r2SCAN run on RaTiAs2O8 (C2/m) finished: distance to the convex hull = 0.0 meV per atom, cohesive energy per atom = 5.16 eV atom⁻¹, ρ = 4.98 g cm⁻³, formation enthalpy with spin-orbit coupling = -2.271 eV atom⁻¹
r2SCAN run on RhNi6V2 (C2/m) finished: principal EFG component V_zz at the V site = 0.51 ×10²¹ V/m², asymmetry parameter of the electric field gradient at V = 0.34, modulus of the vanadium nuclear quadrupole coupling e²Qq/h = 0.639 MHz, max. NQR freq. (V) = 0.135 MHz, principal EFG component V_zz at the Rh site = -11.1 ×10²¹ V/m², asymmetry parameter of the electric field gradient at Rh = 0.01
r2SCAN run on GaNb2Sb3 (P-4m2) finished: elastic stiffness C11 = 214 GPa, elastic stiffness C12 = 77.9 GPa, elastic stiffness C13 = 60.5 GPa, elastic stiffness C33 = 276 GPa, elastic stiffness C44 = 75.9 GPa, elastic stiffness C66 = 106 GPa
r2SCAN run on Zn5NbHf6 (Immm) finished: average QTAIM charge of Hf = 1.05 e, average QTAIM charge of Nb = -0.84 e, average QTAIM charge of Zn = -1.10 e
r2SCAN run on Ba3AlB3O9 (R-3), at 600 K finished: lattice thermal conductivity κ_L = 1.8 W/m·K, k_L (no isotope scattering) = 1.8 W/m·K, κ_L at 100 nm grain size = 1.5 W/m·K, lattice contribution to the thermal diffusivity = 0.64 mm²/s, constant-volume volumetric heat capacity ρc_v = 2.78 MJ/(m³ K), heat-capacity-weighted relative anharmonic linewidth (% of phonon frequency) = 4.2
r2SCAN+rVV10 run on 63TiO2·37HfO2 glass (remark: a learned potential made the glass) finished: mass density = 6.11 g cm⁻³
r2SCAN+rVV10 run on BiY2Tl3S6 (C2/m) finished: formation energy per atom = -1.33 eV atom⁻¹
PET-OMat-S (machine-learned potential) run on Y2Se3 (C2/m) (remark: without LO-TO splitting) finished: highest Γ-point phonon frequency = 214 cm^-1
r2SCAN run on Al3NiTi3Si2 (P-62m) finished: ε′(633 nm) = 6.0, imaginary part of the relative permittivity at 633 nm = 18
r2SCAN with HSE06 band edges run on GaN(10-10)–InP3 interface (remark: this method failed its lab check) finished: electron barrier height = 0.48 eV, hole barrier height = 2.67 eV
r2SCAN+rVV10 run on CaIn2Te4 (I422), at 300 K finished: phononic part of the thermal conductivity for heat flow along the crystallographic a axis = 0.41 W/m·K, lattice thermal conductivity along [010] = 0.41 W/m·K, lattice thermal conductivity κ_l in the c direction = 1.1 W/m·K
r2SCAN run on CuIrGd (Imma) (remark: the magnetic order is undecided) finished: magnetic moment = 2.38 μB/atom
r2SCAN run on GaY3O6 (Cmc2_1) finished: electron DOS mass m_de = 0.49 m₀, effective conduction band density of states (300 K) = 8.6e+18 cm⁻³, splitting between the lowest and second-lowest conduction bands = 0.85 eV, hole eff. mass = 2.2 m₀, DOS effective mass m*_DOS (holes) = 4.7 m₀, effective density of states at the valence band edge at room temperature = 2.5e+20 cm⁻³
r2SCAN+rVV10 run on BiYbSr2Li3Sb2 (Amm2) finished: modulus of the bismuth nuclear quadrupole coupling e²Qq/h = 44.0 MHz, max. NQR freq. (Bi) = 6.82 MHz, principal EFG component V_zz at the Sb site = -4.89 ×10²¹ V/m², asymmetry parameter of the electric field gradient at Sb = 0.23, modulus of the antimony nuclear quadrupole coupling e²Qq/h = 64.2 MHz, max. NQR freq. (Sb) = 19.1 MHz
r2SCAN run on In12ZnMg7 (P-1) finished: 3d-projected electron count per Zn site in the occupied bands = 10, centre of gravity of the occupied Zn 3d states with respect to the Fermi energy = -7.68 eV, 5s-projected electron count per In site in the occupied bands = 1.4, centre of gravity of the occupied In 5s states with respect to the Fermi energy = -5.20 eV, 5p-projected electron count per In site in the occupied bands = 2.3, centre of gravity of the occupied In 5p states with respect to the Fermi energy = -2.90 eV
r2SCAN run on Bi2Rh4La3Sb2 (P-3m1) finished: 5d-projected local density of states at the Fermi level per eV per lanthanum atom = 0.31, 4f-projected local density of states at the Fermi level per eV per lanthanum atom = 0.070, 4d-projected local density of states at the Fermi level per eV per rhodium atom = 0.46, 6s-projected local density of states at the Fermi level per eV per bismuth atom = 0.023, 6p-projected local density of states at the Fermi level per eV per bismuth atom = 0.60, 5s-projected local density of states at the Fermi level per eV per antimony atom = 0.021
r2SCAN run on PdCo5 (C2/m) finished: elastic stiffness C11 = 316 GPa, elastic stiffness C12 = 177 GPa, elastic stiffness C13 = 110 GPa, elastic stiffness C22 = 260 GPa, elastic stiffness C23 = 170 GPa, elastic stiffness C33 = 292 GPa
r2SCAN run on CdP2H (C2/c) finished: bulk elastic modulus = 47 GPa
HSE06 run on rutile palladium(IV) oxide finished: hole effective mass along the heaviest direction = 2.7 m₀, DOS effective mass m*_DOS (holes) = 6.9 m₀, effective density of states at the valence band edge at room temperature = 4.6e+20 cm⁻³
r2SCAN+rVV10 run on 73.4SnO2·13.9Ga2O3·12.7Al2O3 glass (remark: a learned potential made the glass) finished: electronic dielectric constant ε_el = 3.92, total static dielectric constant = 14.0
r2SCAN+rVV10 run on amorphous Hf41Al39Si20 oxynitride with 45% N (remark: a learned potential made the glass) finished: mass density = 6.40 g cm⁻³
r2SCAN+U+rVV10 run on TlSn2VCl8 (P-1) finished: effective density of states at the valence band edge at room temperature = 1.8e+20 cm⁻³, VB1–VB2 splitting in the spin channel of the VBM = 0.15 eV, ΔE to VB top of opposite spin = 0.22 eV
HSE06 run on MoLiCs2F6 (Fm-3m) finished: magnitude of the largest Mo magnetic moment within atomic spheres = 1.77 Bohr magnetons
HSE06 run on vanadium(II) sulfide (Cmcm) finished: theoretical band-gap energy = 2.41 eV